Simulation summary

Q: What does a learned potential, harmonic, on a structure that the potential relaxed and DFT didn't give for Sb2O2Se (I4/mmm)?
A: The lowest Γ-point optical phonon frequency from a machine-learned potential (negative if imaginary) is -106 cm^-1, the maximum phonon frequency at Γ from a machine-learned interatomic potential (no NAC) is 442 cm^-1, the minimum phonon frequency over cell-doubling q-points with a machine-learned interatomic potential (negative values denote imaginary frequencies) is -84 cm^-1, the MLIP minimum phonon frequency ω$_{min}$ (negative if imaginary, otherwise 0) is -106 cm^-1 and the upper limit of the phonon spectrum predicted by an ML potential is 536 cm^-1.

Task: estimate the PET-MAD, harmonic, on a structure that the potential relaxed and DFT didn't result for Ta3Sb4 (C2/m).
Answer: lowest Γ-point optical phonon frequency from a machine-learned potential (negative if imaginary) 12 cm^-1, maximum phonon frequency at Γ from a machine-learned interatomic potential (no NAC) 210 cm^-1, minimum phonon frequency over cell-doubling q-points with a machine-learned interatomic potential (negative values denote imaginary frequencies) 6 cm^-1, MLIP minimum phonon frequency ω$_{min}$ (negative if imaginary, otherwise 0) 0 cm^-1, upper limit of the phonon spectrum predicted by an ML potential 214 cm^-1 and mean phonon frequency ⟨ω⟩ (MLIP) 132 cm^-1